Cr4Ba2As4N (space group Pmmm), AFM, alternating (100) planes
functional: SCAN+rVV10
remark: doubtful: it includes the strain energy of another functional's geometry
energy difference ΔE relative to the ferromagnetically initialised solution: -168.7 meV per Cr atom

W2CrTe4Se2 (space group P3m1), no spin
functional: DFT-LDA
remark: doubtful: it includes the strain energy of another functional's geometry
energy difference ΔE relative to the ferromagnetically initialised solution: -384.6 meV per Cr atom